Computed values

crystal, symmetry, system, method, result
Mg30ZnNiO32, P4/mmm, -, r²SCAN+U, first-order pressure coefficient of the electronic gap 10.0 meV/GPa; theoretical dE_g/d ln V -1.69 eV; bulk modulus under hydrostatic loading 169 GPa
Hg(OH)F, P212121, electrons, r²SCAN + SOC, thermoelectric power (TEP) at 900 K with doping of 1e+18 per cubic centimetre -571 uV/K; thermoelectric power (TEP) at 900 K with doping of 1e+19 per cubic centimetre -374 uV/K; thermoelectric power (TEP) at 900 K with doping of 1e+20 per cubic centimetre -186 uV/K